Simulation summary

AlGa3N4 [No. 25] | BEEF-vdW | lowest optical phonon at the zone centre (negative if imaginary): 140.1 cm⁻¹
rhombohedral gallium trifluoride, fluorine-site vacancy (V_{F}), in the growth limit that most favours this defect | r²SCAN with HSE06 band edges | formation energy with Fermi level at valence band top (charge +1): -4.34 eV | formation energy with Fermi level at valence band top (charge 0): 2.03 eV | formation energy with Fermi level at valence band top (charge -1): 7.76 eV